Computed values

crystal & space group & functional & result & expt. \\
\hline
La2Ir2Al & Cmce & DFT-r2SCAN & energy above hull 30 meV/atom; cohesive energy 5.99 eV/atom; states at Fermi level 0.79 per eV per atom; unenhanced Sommerfeld coefficient 9.35 mJ/(mol K²); density 10.25 g/cm³; formation energy with spin-orbit coupling -0.834 eV/atom & - \\
LaFeGa$_2$ & Cmmm, no. 65 & DFT-r2SCAN & energy above hull 163 meV/atom; cohesive energy 4.02 eV/atom; states at Fermi level 0.36 per eV per atom; unenhanced Sommerfeld coefficient 3.36 mJ/(mol K²); density 6.61 g/cm³ & - \\
Pd$_7$AuSe$_2$ & I4/mmm, no. 139 & DFT-r2SCAN & energy above hull 67 meV/atom; cohesive energy 3.84 eV/atom; states at Fermi level 0.76 per eV per atom; unenhanced Sommerfeld coefficient 17.8 mJ/(mol K²); density 10.9 g/cm³; formation energy with spin-orbit coupling -0.124 eV/atom & - \\
RhPt$_5$Cu$_2$ & Pbam, no. 55 & DFT-r2SCAN & energy above hull 17 meV/atom; cohesive energy 5.32 eV/atom; states at Fermi level 0.69 per eV per atom; unenhanced Sommerfeld coefficient 13.12 mJ/(mol K²); density 17.58 g/cm³; formation energy with spin-orbit coupling -0.102 eV/atom & - \\
NiPdAs & Pnma, no. 62 & DFT-r2SCAN & energy above hull 0.0 meV/atom; cohesive energy 4.21 eV/atom; states at Fermi level 0.57 per eV per atom; unenhanced Sommerfeld coefficient 4.02 mJ/(mol K²); density 9.43 g/cm³ & NiPdAs (majakite): density = 10.5 g/cm³ (calculated from cell, X-ray) \\
ordered Ba$_{0.5}$Sr$_{0.5}$CuGe & P$\bar{3}$m1, no. 164 & DFT-r2SCAN & energy above hull 46 meV/atom; cohesive energy 3.66 eV/atom; states at Fermi level 0.83 per eV per atom; unenhanced Sommerfeld coefficient 5.91 mJ/(mol K²); density 5.59 g/cm³ & - \\
ThPdIn & P-62m & DFT-r2SCAN & energy above hull 0.0 meV/atom; cohesive energy 4.96 eV/atom; states at Fermi level 0.48 per eV per atom; unenhanced Sommerfeld coefficient 3.39 mJ/(mol K²); density 10.76 g/cm³; formation energy with spin-orbit coupling -0.822 eV/atom & - \\
Sc4AuSbO & Cmcm & DFT-r2SCAN & energy above hull 71 meV/atom; cohesive energy 5.09 eV/atom; states at Fermi level 0.35 per eV per atom; unenhanced Sommerfeld coefficient 5.74 mJ/(mol K²); density 6.32 g/cm³; formation energy with spin-orbit coupling -1.542 eV/atom & - \\
Ba$_2$In$_{15}$Sn$_2$ & R$\bar{3}$m, no. 166 & DFT-r2SCAN & energy above hull 93 meV/atom; cohesive energy 2.63 eV/atom; states at Fermi level 0.43 per eV per atom; unenhanced Sommerfeld coefficient 19.2 mJ/(mol K²); density 6.79 g/cm³; formation energy with spin-orbit coupling -0.184 eV/atom & - \\
CsRh$_2$As$_2$ & I4/mmm, no. 139 & DFT-r2SCAN & energy above hull 0.0 meV/atom; cohesive energy 4.19 eV/atom; states at Fermi level 0.29 per eV per atom; unenhanced Sommerfeld coefficient 3.40 mJ/(mol K²); density 6.76 g/cm³ & - \\
TaNbMnB4 & Imm2 & DFT-r2SCAN & energy above hull 24 meV/atom; cohesive energy 6.75 eV/atom; states at Fermi level 0.24 per eV per atom; unenhanced Sommerfeld coefficient 3.99 mJ/(mol K²); density 9.08 g/cm³; formation energy with spin-orbit coupling -0.700 eV/atom & - \\
MnCo$_3$ & Pmmn, no. 59 & DFT-r2SCAN & energy above hull 181 meV/atom; cohesive energy 4.28 eV/atom; states at Fermi level 0.86 per eV per atom; unenhanced Sommerfeld coefficient 8.12 mJ/(mol K²); density 8.27 g/cm³ & - \\